{"compound": "V2Ni9Pt", "space_group": "P4/mmm", "method": "r²SCAN", "absorption of a small sphere in water (400 to 700 nm) [μm²/μm³]": 8.9, "absorption of a small sphere in water (700 to 1350 nm) [μm²/μm³]": 2.6}
{"compound": "Ca4OCl6", "space_group": "P63mc", "system": "electrons", "method": "r2SCAN + SOC", "highest power factor over relaxation time (300 K) [×10¹⁰ W/(m K² s)]": 17, "highest power factor over relaxation time (600 K) [×10¹⁰ W/(m K² s)]": 24, "highest power factor over relaxation time (900 K) [×10¹⁰ W/(m K² s)]": 25}
{"compound": "boron arsenide (111)B [F4̄3m]/silicon (111) [Fd3̄m] interface, coincidence cell 3", "method": "r2SCAN+rVV10", "work of separation [J/m²]": 2.31, "shortest distance across [Å]": 1.97, "interface dipole [eV]": 0.0764}
{"compound": "Ba5Sc2Nb14O23F2", "space_group": "I4/mmm", "method": "r2SCAN, for its lowest face", "surface energy [J/m²]": 0.32, "work function [eV]": 0.90}
{"compound": "BaSi₇P₁₀", "space_group": "#1", "system": "(011̄) face, P termination above Si, from the bulk band edges", "method": "r²SCAN", "surface ionization energy [eV]": 5.78}
{"compound": "CaTlRbCl₄", "space_group": "#107", "method": "r2SCAN+rVV10", "volume [Å³ per atom]": 31.9}
{"compound": "AuPd₅Sb", "space_group": "#123", "method": "r²SCAN", "interband ε2 (3 eV)": 11, "interband ε2 (5 eV)": 4.4}
{"compound": "Sr₅Si₄", "space_group": "#12", "method": "r²SCAN", "mean interband ε2 from 800 to 2500 nm": 8.8}
{"compound": "Nb₂Ag₂BaO₇", "space_group": "#44", "method": "r²SCAN", "electrons per atom (filled shells, Ag 4d)": 9.8, "band centre from the valence band top (filled shells, Ag 4d) [eV]": -2.10, "electrons per atom (filled shells, Ba 5p)": 5.9, "band centre from the valence band top (filled shells, Ba 5p) [eV]": -10.23, "electrons per atom (filled shells, Nb 4d)": 2.6, "band centre from the valence band top (filled shells, Nb 4d) [eV]": -3.91}
{"compound": "ordered BeZn₁.₅Cd₀.₅SeTe₂", "space_group": "#5", "system": "uniaxially strained by +1% along [100]", "method": "HSE", "calculated band gap [eV]": 2.15}
{"compound": "PbCoOsO6", "space_group": "P312", "method": "r2SCAN+U", "elastic constant (C11) [GPa]": 245, "elastic constant (C12) [GPa]": 114, "elastic constant (C13) [GPa]": 55.1, "elastic constant (C33) [GPa]": 93.4, "elastic constant (C44) [GPa]": 44.5, "elastic constant (C15) [GPa]": -15.5}
{"compound": "W₅V₆Ge", "space_group": "#71", "method": "r²SCAN", "electrons per atom (filled shells, Ge 4p)": 3.2, "band centre from the Fermi level (filled shells, Ge 4p) [eV]": -3.93}
{"compound": "HfRh4Zn2In", "space_group": "P4/mmm", "method": "r²SCAN", "electron phonon coupling lambda": 0.09, "three lowest branches share of lambda [%]": 28, "superconducting temperature [K]": 0.00, "superconducting temperature anisotropic [K]": 0.00, "Sommerfeld coefficient with phonon enhancement [mJ/(K² mol of formula units)]": 3.7, "states of both spins at Fermi level [per eV per atom]": 0.18}
{"compound": "Cu₆LaP₂", "space_group": "#123", "method": "r²SCAN", "shear modulus [GPa]": 42.7, "Young's modulus [GPa]": 114, "Poisson ratio": 0.33, "density [g/cm³]": 7.34, "hydrostatic bulk modulus [GPa]": 113, "universal anisotropy index": 1.7}
{"compound": "C16H20Co3N14O12", "space_group": "P-1", "method": "r2SCAN+rVV10", "energy above hull [meV/atom]": 257, "cohesive energy [eV/atom]": 4.77, "density [g/cm³]": 2.05}
{"compound": "LiTlCd2F4Cl2", "space_group": "I4mm", "system": "at 1 GPa", "method": "HSE", "lowest optical phonon at the zone centre (negative if imaginary) [cm⁻¹]": 13.51}